Simulation summary

formula, symmetry, case, theory, remark, result
orthorhombic LaIr2Ge4, Pnma, -, r2SCAN, -, ΔH_f -0.62 eV per atom
monoclinic silver tellurite, P2_1/c, -, r2SCAN, -, avg. Bader charge (Ag) 0.65 e; avg. Bader charge (Te) 2.26 e; avg. Bader charge (O) -1.19 e
cubic Pt2CuLi, Fm-3m, -, BEEF-vdW, -, second-order elastic constant C44 79.83 GPa; polycrystalline Poisson's ratio ν (Hill average) 0.395
tetragonal AgZr2Sn, I4/mmm, -, PBEsol, -, volume per atom 20.2 Å^3/atom
tetragonal Sr2Cu4GaSi3, P-4m2, -, r2SCAN, "metallic, and in good metals electrons carry most of the heat", "ratio of bulk to shear moduli (K/G) 1.69; longitudinal sound velocity v_L 5.25 km/s; v_t 3.02 km/s; v_m 3.36 km/s; Debye temperature θ_D 385 K; κ_L,min 0.93 W m-1 K-1"
rhombohedral Y2BiSbO6, R3, -, r2SCAN, -, ΔH_f -2.61 eV per atom
tetragonal Sr3PbSe4, P4/mmm, -, r2SCAN, -, calculated minimum direct band gap 1.625 eV
CaO(100) grown on Si3Ge(110) [diamond structure (100)], -, -, r²SCAN+rVV10, -, ideal work of separation 1.34 J m-2; shortest interatomic distance across the interface 1.75 Å; potential step due to the interface dipole -3.27 eV
monoclinic ordered CuBSe1.5S0.5, C2, -, r2SCAN, -, electron effective mass along c 0.37 m_0; effective electron mass in the b direction 0.38 m_0; electron effective mass m* parallel to the reciprocal axis a* 0.72 m_0
orthorhombic MnCo3Zn, Cmcm, -, r²SCAN+SOC, -, anisotropy energy E_ani 0.014 meV per magnetic atom; μ₀H_K 0.24 T; κ (magnetic hardness) 0.27; theoretical limit of the magnetic energy product (BH)_max 258 kJ/m³; magnetization due to electron spin 1.61 T
(1 1 0) monoclinic LiSr3IrO6 surface, C2/c, "top layer O, then LiSr, from the bulk band edges", HSE06, -, surface electron affinity (EA) 3.34 eV
tetragonal SrCuSi3, I4mm, -, r2SCAN, -, "bare intraband plasma frequency ħω_p 5.36 eV; minimum principal-axis bare plasma energy ħω_p,min 2.33 eV; energy of the lowest-lying plasmon 14.89 eV; opaque-surface solar absorptance α_sol 42 %; daylight transmission at 10 nm thickness 19 %; spectral extent of optical hyperbolicity 0.05 eV"
monoclinic Ca2RuP4, P2_1/c, -, r2SCAN, -, second-order elastic constant C46 -9.8 GPa
tetragonal NdPt2Si2, P4/nmm, -, r2SCAN, -, avg. Bader charge (Nd) 1.66 e; avg. Bader charge (Pt) -1.68 e; avg. Bader charge (Si) 0.85 e
rhombohedral PbZn(SeO4)2, R-3, -, r²SCAN shifted to the HSE06 gap+SOC, -, refractive index n (λ → ∞) 1.95; ε_inf 3.81; n(589 nm) 1.99; birefringence in the long-wavelength limit 0.058; refractive-index anisotropy at 589 nm 0.063; ν_d 34
orthorhombic Ti5VAg8, Cmmm, biaxially strained by -1.2% in the (001) plane, PBEsol, not the ground state, total magnetic moment per atom 0.14 μ_B/atom
CuPtAl2, Cmmm, -, MACE-MPA-0 (machine-learned potential), -, volume per atom 13.9 Å^3/atom
triclinic C4H5NO4Se, P-1, -, r²SCAN+D3(BJ), doubtful: it includes the strain energy of another functional's geometry, ΔH_f -0.32 eV per atom
orthorhombic KTb2CuS4, Cmcm, -, r2SCAN, -, lattice vibrational free energy at 50 K 32 meV per atom; lattice vibrational free energy at 100 K 28 meV per atom; lattice vibrational free energy at 200 K 9 meV per atom; lattice vibrational free energy at 298 K -21 meV per atom; lattice vibrational free energy at 600 K -155 meV per atom; lattice vibrational free energy at 1000 K -391 meV per atom
monoclinic K5US5, C2/m, -, HSE06, -, calculated E_g 2.60 eV
"Ru2B3(10-10) grown on RbTmO2(10-14), coincidence cell 2", -, -, r²SCAN+rVV10, this method failed a lab check: work of separation, ideal work of separation 1.22 J m-2
monoclinic Be3ZnS3Te, Pm, -, PBEsol, -, ΔH_f -0.74 eV per atom
tetragonal La5Ir2Cu, I4/mcm, -, r2SCAN, -, Cu magnetic moment 0.05 μ_B
monoclinic CaYAgS3, C2/m, -, r2SCAN, -, compression modulus 66 GPa